Task: estimate the r2SCAN result for the gadolinium tungsten oxide Gd2WO6 (P212121).
Answer: lowest optical vibration at Γ 62 cm⁻¹

Q: What does r2SCAN+rVV10 give for GaSI (I41/a)?
A: The lowest optical vibration at Γ is 20 cm⁻¹ and the highest vibration at Γ, with the longitudinal shift is 365 cm⁻¹.

Task: estimate the r2SCAN+rVV10 result for ordered InAs0.75P0.25 (Pmm2).
Answer: lowest optical vibration at Γ 50 cm⁻¹, highest vibration at Γ, with the longitudinal shift 322 cm⁻¹ and polar coupling factor 1/ε∞ − 1/ε0 0.0160